Task: estimate the optB88-vdW result for Zn4SnSe5 (I-4m2).
Answer: hole eff. mass (directional harmonic avg.) 0.805 m₀

Q: What does r²SCAN+rVV10 give for C4H5O2N3 (P21)?
A: The energy separation ΔE to the next valence band is 0.02 eV.

Q: What does r2SCAN give for a dilute Zr solute in MoP (P-6m2) (remark: it replaces Mo; with a chemical potential of -1.16 eV for the replaced atom)?
A: The enthalpy of solution from the pure element is -1.94 eV.

Task: estimate the r2SCAN result for ZrTa3Si2 (Fmm2).
Answer: K0 200 GPa

Task: estimate the r2SCAN result for substitutional As on the Se site (AsSe) in CuY3SiSe7 (P6_3).
Answer: acceptor emission bandwidth at RT 0.35 eV

Q: What does r²SCAN+rVV10 give for Pb2SBr2 (Cmcm)?
A: The energy above the convex hull is 29 meV/atom, the cohesive energy per atom is 3.32 eV per atom, the crystallographic density Dx is 6.51 g cm⁻³ and the formation energy per atom including spin-orbit coupling is -0.773 eV per atom.

Q: What does PBEsol+DMFT give for Re2V (Fd-3m)?
A: The max. long-lived d moment (PM state) is 0.771 μ_B, the maximum equal-time d-shell moment is 2.063 μ_B and the ratio of the quasiparticle effective mass to the band mass is 1.453.

Task: estimate the r²SCAN+rVV10 result for a-Si91H9 (at.%, 2.364 g/cm3) (remark: a learned potential made the glass; this method failed its lab check; its conductivities tend to be low).
Answer: thermal conductivity (Allen-Feldman, 100 K) 0.428 W m-1 K-1, thermal conductivity (Allen-Feldman, 150 K) 0.560 W m-1 K-1, thermal conductivity (Allen-Feldman, 200 K) 0.637 W m-1 K-1, thermal conductivity (Allen-Feldman, 250 K) 0.683 W m-1 K-1, thermal conductivity (Allen-Feldman, 400 K) 0.745 W m-1 K-1 and thermal conductivity (Allen-Feldman, 500 K) 0.762 W m-1 K-1

Q: What does r²SCAN+U give for ULi2Rb3Cl9 (P-3m1)?
A: The local magnetic moment on U is 1.88 μ_B.

Task: estimate the r²SCAN+rVV10 result for BaTe3 (Pmma).
Answer: reflectivity at 450 nm 36 %, reflectivity at 550 nm 37 %, reflectivity at 633 nm 39 % and reflectivity at 650 nm 41 %

Task: estimate the r²SCAN+rVV10 result for GaNaTe2 (I4/mcm).
Answer: hydrostatic pressure coefficient of the energy gap -81.6 meV/GPa, calculated hydrostatic deformation potential of the gap (dE_g/dlnV) 2.14 eV, calculated volume deformation potential of the minimum direct band gap 1.77 eV and bulk modulus 26.2 GPa

Q: What does r²SCAN+rVV10 give for the B13C2(01-12)/BaSrTi2O6(100) [perovskite (110)] interface?
A: The minimum interfacial distance is 1.41 angstrom and the interfacial dipole energy is 1.47 eV.

Task: estimate the HSE06 with spin–orbit coupling result for Bi4In2S9 (P-3c1).
Answer: Seebeck tensor component Saa at 600 K without doping -405 μV/K and Seebeck tensor component Saa at 900 K without doping -269 μV/K

Task: estimate the r2SCAN result for Pd4Ca3As4 (Pmmm).
Answer: reflectivity at 450 nm 38 %, reflectivity at 550 nm 38 %, reflectivity at 633 nm 39 % and reflectivity at 650 nm 40 %

Task: estimate the r²SCAN with HSE06 band edges result for O on P's site in Sr3(BO3)P (P63/mmc).
Answer: number of unpaired electrons (q = +1) 0.00, number of unpaired electrons (q = 0) 1 and number of unpaired electrons (q = -1) 0.00

Task: estimate the r2SCAN result for Mg6ZnSn (Amm2).
Answer: NN Mg–Mg separation 3.03 angstrom, nearest-neighbour Mg–Zn distance 3.05 angstrom and nearest-neighbour Mg–Sn distance 3.09 angstrom